{"formula": "S3 Se1 Sn2", "sg": "P-1, #2", "xc": "r²SCAN+rVV10", "theoretical least direct gap [eV]": 1.22, "theoretical band gap with spin-orbit coupling [eV]": 1.09}
{"formula": "Na2Pu2O7", "sg": "C2/m", "xc": "DFT (r2SCAN)", "theoretical least direct gap [eV]": 0.37, "theoretical band gap with spin-orbit coupling [eV]": 0.22}
{"formula": "Bi7 N8 O32 Ru1", "sg": "Cm, #8", "xc": "hybrid DFT (HSE06)", "theoretical least direct gap [eV]": 2.82}